| formula | space group | method | CB spin-splitting coefficient α [eV Å] |
|---|---|---|---|
| K₃HTe | Pm3̄m | r2SCAN+SOC | 0.00 |